PtTb6I10 (space group P-1) was studied in r2SCAN+rVV10, where its unit cell volume (Z = 1) equals 631.7 Å³.
Within r2SCAN, palladium diselenide (space group Pa-3) is found to have a unit cell volume of 242.6 Å³ and a number of atoms in the cell of 12.